Simulation summary

Formula & Space group & Method & Result \\
\hline
Cs$_8$AuTl$_6$In$_5$ intermetallic & R-3c, #167 & r²SCAN+rVV10 & cell volume V (hexagonal axes, Z = 6) 5117 Å³; volume per atom 42.64 Å³ \\
AgTeCl$_6$ & Fm-3m, #225 & GGA-PBEsol & cell volume V (Z = 4) 1012 Å³ \\
CoNi$_4$Al$_5$ intermetallic & Cmmm, #65 & MACE-MPA-0 (machine-learned potential) & cell volume V 238.6 Å³; number of formula units Z 2; volume per atom 11.93 Å³ \\
Sr$_3$Sn$_2$GeF$_{18}$ & R32, #155 & SevenNet-l3i5+D3(BJ) (machine-learned potential) & cell volume V (hexagonal axes) 1197 Å³; number of atoms in the cell 72 \\
ZrSi$_2$O$_6$ & C222, #21 & r²SCAN & cell volume V 306.7 Å³; number of formula units Z 2; volume per atom 17.04 Å³ \\
AuGaSeTe & I212121 & r²SCAN & cell volume V 437.6 Å³; number of formula units Z 4 \\
ScCu4Ga & F-43m & HSE06 & cell volume V 335.1 Å³; number of formula units Z 4 \\
cesium rubidium bismuth telluride Cs$_2$RbBiTe$_3$ & Pnma, #62 & r²SCAN+rVV10 & cell volume V 1393 Å³; number of formula units Z 4 \\